Calculated properties

Within r2SCAN+U, NaV2F6 (Pmn21) is found to have a maximum on-site magnetic moment of 2.11 μ_B, a saturation magnetic polarisation Js of 0.51 T and a FM stabilisation energy against the most favourable competing order of 8 meV per magnetic atom. KSbO₂ (C2/c) was studied in GW (G₀W₀@r2SCAN), where its calculated bandgap energy equals 3.78 eV. Al (I4₁/amd) was studied in PBEsol, where its frequency of the lowest Γ-point optical mode (negative values denote imaginary frequencies) equals 27.32 cm⁻¹. Within HSE06, double perovskite Sr₂CuIrO₆ is found to have an Eg^HSE06 of 1.77 eV. Within r²SCAN, BaB6O10 (P21) is found to have a cell volume per atom of 8.4 Å³ per atom. Within derived from G₀W₀@r2SCAN (with r2SCAN's spin-orbit coupling added), BaCdSbH (P-3m1) is found to have a calculated G0W0+SOC band-gap mismatch relative to a target of 1.7 eV of 0.44 eV. Within PBEsol, cubic AlSb (+1.5% uniaxial strain parallel to [111]) is found to have a lattice parameter along the a axis of 6.173 angstrom, a theoretical density of 4.201 g cm⁻³, an average nearest-neighbor distance of 2.669 angstrom, a distance from antimony to the closest atom in its first coordination shell of 2.669 angstrom, a longest center-to-vertex distance in the Sb coordination polyhedron of 2.686 angstrom and an average transverse strain of -0.329 %. When unstrained AlSb (sphalerite, F-43m) is measured, a = 6.136 Å (298 K). When unstrained AlSb (zincblende, F-43m) is measured, the density is 4.29 g/cm³ (300 K). Within PBE, delta-AuSn ((11-20) biaxial strain, ε = +2%) is found to have a N(E) within ~0.2 eV of EF of 0.348 states/eV per atom, an average electron speed at the Fermi level of 10.98 10⁵ m/s, a strain energy of 3.942 meV atom⁻¹ and an average in-plane stress (σxx + σyy)/2 (tensile > 0) of 1.427 GPa.